formula, space group, theory, result
tetragonal Mg2YAg3, P4/mmm, PET-MAD-S 1.6 (machine-learned potential), unit cell volume 120.3 Å³; number of formula units Z 1; volume per atom 20.04 Å³
trigonal K2AlF6, P-3m1, BEEF-vdW, unit cell volume 138.2 Å³; number of formula units Z 1; volume per atom 15.36 Å³
bcc Fe, Im-3m, r²SCANh, unit cell volume (2 atoms) 24.12 Å³
In3GaN3As, P3m1, r2SCAN meta-GGA, unit cell volume 137.0 Å³; number of formula units Z 1
Zr4CAs4, I4/mmm, DFT (PBEsol), unit cell volume 463.2 Å³; number of atoms in the cell 18; volume per atom 25.73 Å³
WCoAl2, P4/mmm, DFT (PBE), unit cell volume 54.12 Å³; number of atoms in the cell 4
orthorhombic Ga3AlSb3N, Pmm2, BEEF-vdW, unit cell volume 194.0 Å³; number of formula units Z 1; volume per atom 24.25 Å³
LaAgPt2Al2, Cccm, r2SCAN meta-GGA, unit cell volume 451.7 Å³; number of atoms in the cell 24; volume per atom 18.82 Å³